{"compound": "AlGaIn₂Sc₈", "space_group": "#44", "method": "DFT-PBEsol", "volume of the conventional unit cell [Å³]": 510.9, "number of formula units Z": 2}
{"compound": "yttrium nickelate", "space_group": "#14", "method": "r2SCAN+U", "volume of the unit cell [Å³]": 212.0, "number of atoms in the cell": 20}
{"compound": "AlAuHf", "space_group": "#216", "method": "LAK", "conventional cell volume (12 atoms) [Å³]": 248.7, "volume per atom [Å³]": 20.73}
{"compound": "Cr₁₂FeRu₂", "space_group": "#87", "method": "DFT-PBEsol", "volume of the unit cell (Z = 2) [Å³]": 342.8}